DFT results

Task: estimate the r2SCAN+rVV10 result for NiS2 (Pnnm).
Answer: total spin moment 0.00 μB per formula unit

Task: estimate the GGA-PBE result for Sn4RuLi (I4/mcm, tetragonal).
Answer: total spin moment 0.00 μB per formula unit

Task: estimate the vdW-DF2 result for rutile CrO2 (P42/mnm, tetragonal).
Answer: total spin moment 2.00 μB per formula unit

Task: estimate the HSE result for Li2ZnO2 (P42/nmc).
Answer: total spin moment 0.00 μB per formula unit